Calculated properties

With r²SCAN, we obtain for cubic ScRuPdAl in No. 216 a conventional cell volume (16 atoms) of 241.9 Å³.

With r²SCAN, we obtain for trigonal SnGeC in No. 147 a conventional cell volume of 1601 Å³ and a number of atoms in the cell of 72.

With GGA-PBE, we obtain for hexagonal Ga₂CO in No. 187 a unit cell volume (Z = 1) of 48.19 Å³ and a volume per atom of 12.05 Å³.

With r²SCAN, we obtain for Au2InSn in P4/mmm a cell volume V (4 atoms) of 85.18 Å³ and a volume per atom of 21.30 Å³.